Calculated properties

With GGA-PBE, we obtain for SrCaHfAlO6 (space group F-43m) a unit cell volume of 493.2 Å³ and a number of atoms in the cell of 40. Calculations on Ni2Ag3Cu2Ga (space group Pmmm) with GGA-PBE yield a unit cell volume of 113.3 Å³ and a number of atoms in the cell of 8. Calculations on HfTa3C2N2 (space group P4/mmm) with GGA-PBEsol yield a unit cell volume of 87.44 Å³, a number of formula units Z of 1 and a volume per atom of 10.93 Å³. With LDA, we obtain for MoSeTe (space group P-6m2) a unit cell volume (Z = 2) of 131.6 Å³ and a volume per atom of 21.93 Å³. With rev-vdW-DF2, we obtain for LuCu4Al8 (space group I4/mmm) a unit cell volume of 395.2 Å³, a number of atoms in the cell of 26 and a volume per atom of 15.20 Å³. Calculations on sodium lanthanum oxide (space group I41/amd) with r²SCAN yield a unit cell volume of 261.8 Å³ and a number of formula units Z of 4. Calculations on Ni2NbBO6 (space group Pnma) with r2SCAN+U yield a unit cell volume (Z = 4) of 391.6 Å³. Calculations on Al8Te3Se3S2 (space group Pm) with PET-MAD-S 1.6+D3(BJ) (machine-learned potential) yield a unit cell volume (16 atoms) of 425.2 Å³. Calculations on Ti3AsN (space group Cmcm) with r²SCAN yield a unit cell volume of 265.0 Å³ and a number of formula units Z of 4. Calculations on Zn2AlO2(AsO4) (space group P21/m) with r2SCAN+rVV10 yield a unit cell volume (20 atoms) of 202.4 Å³. Calculations on GaAsTe2 (space group R-3m) with AM05 yield a unit cell volume (hexagonal axes, 12 atoms) of 303.2 Å³ and a volume per atom of 25.27 Å³. Calculations on Sc4Hf3TiIr6 (space group Cm) with GGA-PBEsol yield a unit cell volume of 511.6 Å³ and a number of formula units Z of 2. Calculations on Ti2Cu3Ga (space group R-3m) with r2SCAN+D3(BJ)-ATM yield a unit cell volume (hexagonal axes) of 245.8 Å³ and a number of formula units Z of 3. With r²SCAN, we obtain for GdNi4Ge (space group Cmmm) a unit cell volume (Z = 2) of 166.2 Å³. With r²SCAN, we obtain for Sn3SeS2 (space group Pnma) a unit cell volume (Z = 4) of 636.5 Å³ and a volume per atom of 26.52 Å³. With rVV10, we obtain for C7H9N (space group Fdd2) a unit cell volume of 1214 Å³, a number of atoms in the cell of 136 and a volume per atom of 8.928 Å³. With r²SCAN, we obtain for TiIrPtFe (space group Pmmm) (remark: doubtful) a unit cell volume of 56.64 Å³ and a number of atoms in the cell of 4. With GGA-PBEsol, we obtain for Al3GaP2As2 (space group Amm2) a unit cell volume of 344.8 Å³, a number of formula units Z of 2 and a volume per atom of 21.55 Å³. With rev-vdW-DF2, we obtain for PtGa8Ge3Br32 (space group C2/m) a unit cell volume of 2810 Å³ and a number of atoms in the cell of 88. With HSE, we obtain for Ti3C2Ta (space group P63/mmc) a unit cell volume (Z = 2) of 154.2 Å³. Calculations on Pb2AlSbO6 (space group P4/mmm) with AM05 yield a unit cell volume of 121.4 Å³ and a number of atoms in the cell of 10. Calculations on HfZr2Fe4Co5 (space group P1) with GGA-PBEsol yield a unit cell volume of 154.5 Å³ and a number of formula units Z of 1. With SevenNet-0 (machine-learned potential), we obtain for Fe3CoNi2 (space group C2/m) a unit cell volume of 272.2 Å³, a number of atoms in the cell of 24 and a volume per atom of 11.34 Å³. With r²SCAN, we obtain for Au2ScBO4 (space group I-4) a unit cell volume (16 atoms) of 196.2 Å³. Calculations on Zn3HgCd6S2Te8 (space group P1) with r²SCAN yield a unit cell volume of 618.7 Å³, a number of formula units Z of 1 and a volume per atom of 30.94 Å³. Calculations on Eu2AsSe (space group P4/mmm) with r2SCAN+rVV10 yield a unit cell volume of 110.0 Å³ and a number of atoms in the cell of 4. With PET-OMat-S (machine-learned potential), we obtain for AgCd2AlSe4 (space group Cm) a unit cell volume of 443.0 Å³ and a number of atoms in the cell of 16. Calculations on TaSiCSn (space group Pmm2) with PET-MAD-S 1.6 (machine-learned potential) yield a unit cell volume (Z = 1) of 67.27 Å³. With r2SCAN+D3(BJ), we obtain for vanadyl phosphate (space group P4/nmm) a unit cell volume (14 atoms) of 158.3 Å³ and a volume per atom of 11.30 Å³. With r²SCAN, we obtain for CsRbBi2 (space group P212121) a unit cell volume of 785.9 Å³ and a number of formula units Z of 4. With GGA-PBEsol, we obtain for tetragonal cesium superoxide a unit cell volume of 132.6 Å³ and a number of atoms in the cell of 6. Calculations on Rb2S3 (space group Cmc21) with GGA-PBE yield a unit cell volume (20 atoms) of 620.2 Å³.